First-principles data

When trigonal B$_2$K$_3$LuO$_6$ (space group P$\bar{3}$m1) is calculated with r2SCAN, the volume of the unit cell (Z = 1) is 175.4 Å³ and the volume per atom is 14.62 Å³. When tetragonal AuGaPPd$_4$ (space group P4/mmm) is calculated with r2SCAN-L, the unit-cell volume is 109.2 Å³ and the number of formula units Z is 1.